First-principles data

Task: estimate the r2SCAN-L result for Tl3PS4 (space group Pnma).
Answer: conventional cell volume 895.4 Å³, number of formula units Z 4 and volume per atom 27.98 Å³

Task: estimate the r2SCAN result for TaNb4Fe4Si4 (space group I4/m).
Answer: cell volume V 373.4 Å³ and number of atoms in the cell 26